Simulation summary

Crystal, Space group, Functional, Result
Zn2SnSe2S2, P2, PET-MAD-S 1.6 (machine-learned potential), unit cell volume 167.8 Å³; number of atoms in the cell 7
SnSi3, P-6m2, PBEsol, cell volume 185.7 Å³; number of formula units Z 2; volume per atom 23.21 Å³
LaSb2B2N, I4/mmm, r2SCAN, volume of the conventional unit cell 223.7 Å³; number of atoms in the cell 12
CdS, R3m, PBEsol, "conventional cell volume (hexagonal axes, Z = 9) 444.6 Å³"
Rb2ScU2S6, C2/m, r²SCAN+rVV10, unit-cell volume 635.6 Å³; number of atoms in the cell 22
rock-salt TiB, Fm-3m, MACE-MPA-0 (machine-learned potential), volume of the conventional unit cell 91.03 Å³; number of atoms in the cell 8
C10H11N3O3, Cc, r²SCAN+rVV10, unit cell volume 954.7 Å³; number of formula units Z 4
HgGeS, P3m1, optB86b-vdW, unit cell volume (3 atoms) 76.40 Å³; volume per atom 25.47 Å³
Pd3Ge, P6_3/mmc, r²SCAN+rVV10, volume of the unit cell (Z = 2) 116.7 Å³
NaOH·2H2O, Pmm2, r²SCAN+rVV10, conventional cell volume (Z = 2) 146.5 Å³
Cs2EuMg2Te4, Ibam, PBE, conventional cell volume (36 atoms) 1584 Å³
Ti3Ge, Pm-3m, r2SCAN, unit-cell volume (4 atoms) 63.84 Å³; volume per atom 15.96 Å³
HfSn2Se4, Pbam, r²SCAN+rVV10, unit cell volume (Z = 2) 397.6 Å³; volume per atom 28.40 Å³
Ni2PdPt3Sb6, R-3, HISS, volume of the unit cell (hexagonal axes) 686.6 Å³; number of formula units Z 3
Au2CaSiS4, Pmn2_1, vdW-DF2, unit cell volume 414.7 Å³; number of atoms in the cell 16
Sn4SeTe3, R-3m, PET-MAD-S 1.6 (machine-learned potential), unit cell volume (hexagonal axes) 749.6 Å³; number of formula units Z 3
MgSn4O2(BO3)2, P-4, r2SCAN, unit-cell volume (15 atoms) 257.6 Å³
PdTa2S4Se2, C2/m, r²SCAN+D3(BJ), unit cell volume (18 atoms) 364.1 Å³
Pt2Ni2GeSi3, Pm, PBE, conventional cell volume 113.8 Å³; number of atoms in the cell 8; volume per atom 14.22 Å³
Cu3Si, Cmmm, BEEF-vdW, unit-cell volume 99.13 Å³; number of formula units Z 2
MgZnW2N4, Imm2, PBEsol, unit cell volume (32 atoms) 310.9 Å³; volume per atom 9.716 Å³
YGa3, Pm-3m, r2SCAN, volume of the conventional unit cell (4 atoms) 76.63 Å³
HfNiAs, P6_3/mmc, PBEsol, conventional cell volume (6 atoms) 91.93 Å³
ZrMoN2, R-3m, MACE-MPA-0 (machine-learned potential), cell volume (hexagonal axes) 135.7 Å³; number of atoms in the cell 12
Ag, Fm-3m, PBE, volume of the conventional unit cell 71.80 Å³; number of atoms in the cell 4
ScFe2Si2, Pbcm, r2SCAN, volume of the unit cell (Z = 4) 263.2 Å³
SiHfO4, Cmmm, PET-OMat-S (machine-learned potential), cell volume 124.1 Å³; number of atoms in the cell 12
BaLaAg2, P2_1/m, r2SCAN, conventional cell volume 253.6 Å³; number of formula units Z 2
cubic perovskite SrFeO3, Pm-3m, PBEsol, unit cell volume 54.46 Å³; number of formula units Z 1
Ta3SnGe5, C2, MACE-MPA-0 (machine-learned potential), unit-cell volume 305.5 Å³; number of formula units Z 2; volume per atom 16.97 Å³
Sc6GaN7, Immm, r2SCAN, volume of the conventional unit cell 311.4 Å³; number of atoms in the cell 28
AlGaBi2O8, Immm, r²SCAN+rVV10, cell volume 275.7 Å³; number of formula units Z 2